1. paramontroseite vanadium dioxide: optB86b-vdW+SOC total magnetic moment 1.00 μB per formula unit
2. tetragonal Li₂TiF₆ (lithium hexafluorotitanate) (P4₂/mnm): DFT (r2SCAN) total magnetic moment 0.00 μB per formula unit
3. orthorhombic lithium silver oxide (LiAg₃O₂) (Ibam): DFT (r2SCAN) total magnetic moment 0.00 μB per formula unit
4. monoclinic titanium tungsten oxide (TiW₂O₇) (Pc): r2SCAN+U+rVV10 total magnetic moment 0.00 μB per formula unit
5. tetragonal intermetallic Zr₂Nb₅In (P4/mmm): DFT (r2SCAN) total magnetic moment 0.00 μB per formula unit
6. Hf2IrAl3 (P63/mmc): DFT (r2SCAN) total magnetic moment 1.19 μB per formula unit
7. SnV4O12 (C2): hybrid DFT (HSE06) total magnetic moment 0.00 μB per formula unit
8. trigonal intermetallic Ta₃Co₇NiAl (P3m1): HSEsol (remark: doubtful: the cell isn't fully relaxed; another spin order may be lower) total magnetic moment 14.70 μB per formula unit
9. orthorhombic intermetallic La₂YIr (Pnma): DFT (r2SCAN) total magnetic moment 0.45 μB per formula unit
10. hexagonal lanthanum chromium germanide (LaCrGe₃) (P6₃/mmc): DFT (r2SCAN) (remark: other calculations of this phase find no net moment) total magnetic moment 1.83 μB per formula unit
11. orthorhombic barium thulium selenide (BaTm₂Se₄) (Pnma): r2SCAN+rVV10 (remark: 4f moments left out) total magnetic moment 0.00 μB per formula unit
12. tetragonal BaCa₂FeTe₄Br (I4/mcm): DFT (PBE) total magnetic moment 0.00 μB per formula unit
13. rhombohedral Sc₂AsTe (R3̄m): DFT (r2SCAN) total magnetic moment 0.00 μB per formula unit
14. orthorhombic intermetallic EuAg (Pnma): DFT (r2SCAN) total magnetic moment 7.37 μB per formula unit
15. cubic copper indium gallium oxide (CuInGa₄O₈) (F4̄3m): DFT (LDA) total magnetic moment 0.07 μB per formula unit
16. CoFe4 (C2/m): AM05 (remark: doubtful) total magnetic moment 2.49 μB per formula unit
17. Li2MgAl3 (I41/amd): DFT (PBEsol) total magnetic moment 0.00 μB per formula unit
18. monoclinic H₂SO₄ (sulfuric acid) (C2/c): DFT (PBE) total magnetic moment 0.00 μB per formula unit
19. Re3Tc (Pm-3m): DFT (LDA) total magnetic moment 0.00 μB per formula unit
20. orthorhombic intermetallic LaZn₃ (Cmcm): DFT (PBE) total magnetic moment 0.00 μB per formula unit
21. orthorhombic silver indium germanide (Ag₂InGe) (Pmma): DFT (r2SCAN) total magnetic moment 0.00 μB per formula unit
22. orthorhombic yttrium iridium telluride (Y₄IrTe) (Pnma): DFT (r2SCAN) (remark: the magnetic order is undecided) total magnetic moment 0.43 μB per formula unit
23. cubic tantalum ruthenium boride (TaRu₃B) (Pm3̄m): DFT (PBE) total magnetic moment 0.00 μB per formula unit
24. NaNiO2 (I-42d): r2SCAN+U total magnetic moment 0.00 μB per formula unit
25. Ba2La2NiAs4 (P-6m2): DFT (r2SCAN) total magnetic moment 1.65 μB per formula unit
26. cubic scandium nickel silicide (Sc₄Ni₇Si₆) (Im3̄m): DFT (r2SCAN) total magnetic moment 0.00 μB per formula unit
27. orthorhombic manganese cobalt boride (MnCo₂B) (Pnma): DFT (r2SCAN) total magnetic moment 5.9 μB per formula unit
28. cubic intermetallic Mg₅Ag₃ (Im3̄m): DFT (r2SCAN) total magnetic moment 0.00 μB per formula unit
29. cubic potassium niobium oxide (K₇Nb₈O₂₄) (Pm3̄m): DFT (r2SCAN) total magnetic moment 0.00 μB per formula unit
30. tetragonal Sc₅Ge₂Sb (I4/mcm): DFT (r2SCAN) total magnetic moment 2.07 μB per formula unit
31. rhombohedral intermetallic Gd₂Pd₆Ga₃Al₁₅ (R32): PBE+U total magnetic moment 0.00 μB per formula unit
32. hexagonal lanthanum manganese gallium selenide (La₃MnGaSe₇) (P6₃): r2SCAN+rVV10 total magnetic moment 0.00 μB per formula unit